First-principles data

Task: estimate the HSE06 + SOC result for n-type carriers in RbZnBP2O8 (space group P-1, #2).
Answer: thermoelectric power at 900 K and a carrier density of 1e+18 cm⁻³ -560 μV/K, thermoelectric power at 900 K and a carrier density of 1e+19 cm⁻³ -363 μV/K and thermoelectric power at 900 K and a carrier density of 1e+20 cm⁻³ -177 μV/K

Q: What does r2SCAN meta-GGA give for Zn2Ga6Sn (space group C2/m, #12)?
A: The mean net atomic charge of Zn from Bader analysis is 0.08 e, the mean net atomic charge of Ga from Bader analysis is -0.06 e and the mean net atomic charge of Sn from Bader analysis is 0.19 e.

Task: estimate the r2SCAN+rVV10 result for RhBi3 (space group Pnma, #62).
Answer: absorption cross section per unit volume of a small sphere in water from 400 to 700 nm 11 μm²/μm³ and absorption cross section per unit volume of a small sphere in water from 700 to 1350 nm 4.1 μm²/μm³

Q: What does r2SCAN meta-GGA give for RbCN5O3 (space group P21/c)?
A: The formation energy per atom is -0.18 eV per atom.